orthorhombic ScTiIr [Pnma] / r²SCAN / heat of formation: -0.9 eV atom⁻¹
Sr2MgTeO6 [C2/m], Li on Sr's site / r2SCAN with HSE06 band edges / (0/-1) acceptor level above the valence band: 1.07 eV / (0/-1) acceptor level below the conduction band: 3.51 eV
rhombohedral CsLaO2 [R-3m] / r²SCAN / energy spacing of the two uppermost valence bands: 0.00 eV
monoclinic Sr6Mg7H26 [C2/m] / r²SCAN / energy above the convex hull: 3 meV per atom / atomization energy per atom: 2.61 eV atom⁻¹ / density: 2.60 g cm⁻³
monoclinic Ca2V2O7 [C2/m], Ca_V / HSE06 / (+3/+2) triple donor level above the valence band: 0.86 eV / (+3/+2) triple donor level below the conduction band: 3.92 eV / (+2/+1) double donor level above the valence band: 1.41 eV / (+2/+1) double donor level below the conduction band: 3.36 eV / (-2/-3) triple acceptor level above the valence band: 3.06 eV / (-2/-3) triple acceptor level below the conduction band: 1.72 eV
orthorhombic Ag2CuF4 [Cmmm] / r2SCAN+U / average volume per atom: 13 Å³ per atom
Sm5Tl3 [I4/mcm], (110) surface, ending in Sm2Tl2 over 2 Sm / r²SCAN / workfunction: 3.6 eV
orthorhombic K2Zn4Mn2Si4O15 [Imm2] / r2SCAN+U shifted to the HSE06 gap / long-wavelength index of refraction: 1.65 / high-frequency dielectric constant ε_∞: 2.72 / n at 589 nm: 1.67 / birefringence Δn at long wavelengths: 0.010 / 589 nm birefringence: 0.009 / Abbe number: 47